Simulation summary

Task: estimate the BLYP+U result for Hg2 Mg1 Te6 Zn3 [#156].
Answer: conventional cell volume (12 atoms) 418.3 Å³

Q: What does SCAN+rVV10 give for Te3 Ti1 [#123]?
A: The volume of the conventional unit cell (Z = 1) is 112.7 Å³.

Q: What does GGA-PBEsol give for Ge2 N4 Si1 [#11]?
A: The conventional cell volume is 163.8 Å³ and the number of atoms in the cell is 14.

Q: What does HSE give for Hg1 S3 Se1 Zn3 [#160]?
A: The volume of the conventional unit cell (hexagonal axes) is 531.9 Å³ and the number of formula units Z is 3.

Q: What does GGA-PBEsol give for Ba1 Bi2 Mg2 [#164]?
A: The cell volume is 166.5 Å³ and the number of formula units Z is 1.

Q: What does r²SCAN give for Ga1 Li2 Mg2 O6 Tl1 [#5]?
A: The conventional cell volume is 237.4 Å³ and the number of atoms in the cell is 24.

Q: What does GGA-PBEsol give for InGa2AlAs4 [P-4m2]?
A: The unit cell volume is 192.1 Å³ and the number of atoms in the cell is 8.

Task: estimate the PBEsol+SOC result for BaSr2S3 [Immm].
Answer: volume of the unit cell 340.1 Å³, number of formula units Z 2 and volume per atom 28.34 Å³

Q: What does PBE+D3(BJ) give for S2 W1 [#31]?
A: The unit cell volume (12 atoms) is 213.2 Å³ and the volume per atom is 17.77 Å³.

Task: estimate the r²SCAN result for F4 Li2 Zn1 [#227].
Answer: volume of the conventional unit cell (56 atoms) 565.0 Å³

Q: What does r²SCAN give for Ca2 Ge1 O4 [#61]?
A: The unit cell volume is 326.2 Å³ and the number of atoms in the cell is 28.

Task: estimate the r2SCAN+rVV10 result for As3 Cd2 Sb1 Sn2 [#5].
Answer: cell volume V 471.7 Å³ and number of formula units Z 2

Task: estimate the r²SCAN result for C2 Te1 Zr3 [#166].
Answer: volume of the unit cell (hexagonal axes) 645.8 Å³, number of atoms in the cell 36 and volume per atom 17.94 Å³

Q: What does r²SCAN give for Al4 Ni1 Pd1 Sr2 [#38]?
A: The conventional cell volume is 347.0 Å³ and the number of formula units Z is 2.

Q: What does r²SCAN give for Cs5Li3Al6TiF30 [Cm]?
A: The unit cell volume is 1390 Å³, the number of formula units Z is 2 and the volume per atom is 15.44 Å³.

Task: estimate the rVV10 result for S2 Se4 Ti1 Zr2 [#156].
Answer: unit cell volume (Z = 1) 215.0 Å³